DFT results

Zr4AuZnC2 (P-6m2) was studied in r2SCAN meta-GGA, where its hull distance equals 100 meV/atom, its energy of cohesion equals 6.03 eV per atom, its electronic density of states at the Fermi level N(E_F) equals 0.61 per eV per atom, its γ_band equals 11.44 mJ/(mol K²), its crystallographic density D_x equals 7.94 g/cc and its formation energy per atom including spin-orbit coupling equals -0.678 eV per atom. Within r2SCAN+rVV10, Ta2Ba3S7 (Cmmm, no. 65) is found to have a hull distance of 93 meV/atom, an energy of cohesion of 5.54 eV per atom, an electronic density of states at the Fermi level N(E_F) of 0.26 per eV per atom, a γ_band of 7.3 mJ/(mol K²), a crystallographic density D_x of 5.76 g/cc and a formation energy per atom including spin-orbit coupling of -1.798 eV per atom. Co2FeGe2 (Pmma, no. 51) was studied in r2SCAN meta-GGA, where its hull distance equals 110 meV/atom, its energy of cohesion equals 4.43 eV per atom, its electronic density of states at the Fermi level N(E_F) equals 0.71 per eV per atom, its γ_band equals 8.40 mJ/(mol K²) and its crystallographic density D_x equals 8.37 g/cc. SrCu2In2 (C2/m) was studied in r2SCAN meta-GGA, where its hull distance equals 83 meV/atom, its energy of cohesion equals 3.17 eV per atom, its electronic density of states at the Fermi level N(E_F) equals 0.54 per eV per atom, its γ_band equals 6.35 mJ/(mol K²) and its crystallographic density D_x equals 6.53 g/cc. Within r2SCAN meta-GGA, Mg3Au2In3 (P-62m) is found to have a hull distance of 22 meV/atom, an energy of cohesion of 2.76 eV per atom, an electronic density of states at the Fermi level N(E_F) of 0.32 per eV per atom, a γ_band of 6.08 mJ/(mol K²), a crystallographic density D_x of 8.16 g/cc and a formation energy per atom including spin-orbit coupling of -0.370 eV per atom. Within r2SCAN+rVV10, La6GeS5 (C2/m, no. 12) is found to have a hull distance of 4 meV/atom, an energy of cohesion of 5.98 eV per atom, an electronic density of states at the Fermi level N(E_F) of 0.42 per eV per atom, a γ_band of 11.9 mJ/(mol K²) and a crystallographic density D_x of 5.63 g/cc. Al4Cu2Hf3 (C2/m, no. 12) was studied in r2SCAN meta-GGA, where its hull distance equals 57 meV/atom, its energy of cohesion equals 5.01 eV per atom, its electronic density of states at the Fermi level N(E_F) equals 0.40 per eV per atom, its γ_band equals 8.55 mJ/(mol K²), its crystallographic density D_x equals 8.54 g/cc and its formation energy per atom including spin-orbit coupling equals -0.424 eV per atom. Am2ZnBaS5 (I4/mcm, no. 140) was studied in r2SCAN meta-GGA, where its hull distance equals 44 meV/atom, its energy of cohesion equals 4.39 eV per atom, its electronic density of states at the Fermi level N(E_F) equals 0.62 per eV per atom, its γ_band equals 13.23 mJ/(mol K²), its crystallographic density D_x equals 6.81 g/cc and its formation energy per atom including spin-orbit coupling equals -1.877 eV per atom.